DFT results

tetragonal Hg2SiO4 (No. 88); r2SCAN+U; net magnetic moment per formula unit: 0.00 μB
tetragonal Mn2Sb (P4/nmm); r²SCAN (remark: the magnetic order is undecided); net magnetic moment per formula unit: 0.88 μB
triclinic Cu(NO3)2·6H2O (No. 2); r2SCAN+rVV10; net magnetic moment per formula unit: 0.00 μB
orthorhombic Pt2WO5 (No. 51); r²SCAN; net magnetic moment per formula unit: 0.00 μB
tetragonal Ru2TiSb (No. 139); PBE; net magnetic moment per formula unit: 0.93 μB
Fe3Al2B2 (P2/m); r²SCAN; net magnetic moment per formula unit: 0.00 μB
rhombohedral LiLuTeSe (No. 160); HSE06; net magnetic moment per formula unit: 0.00 μB
Tl4ThSe4 (C2/m); HSE06+D3; net magnetic moment per formula unit: 0.00 μB
monoclinic MgMn2AsO4 (No. 15); r2SCAN+U; net magnetic moment per formula unit: 0.00 μB
LiRaFeF6 (P312); HSE06 (remark: other calculations of this phase find no net moment); net magnetic moment per formula unit: 5.00 μB
K3Mn2F7 (I4/mmm); r2SCAN+U+rVV10; net magnetic moment per formula unit: 0.00 μB
monoclinic SrPbO2 (No. 15); r²SCAN; net magnetic moment per formula unit: 0.00 μB
GdSi23O47F (P1); r²SCAN (remark: the magnetic order is undecided); net magnetic moment per formula unit: 7.00 μB
Y13N15 (P4/mmm); r²SCAN; net magnetic moment per formula unit: 0.00 μB
rhombohedral FeTi3Te6 (No. 148); r²SCAN; net magnetic moment per formula unit: 1.97 μB
orthorhombic Ti6MoCo5 (No. 71); r²SCAN; net magnetic moment per formula unit: 3.06 μB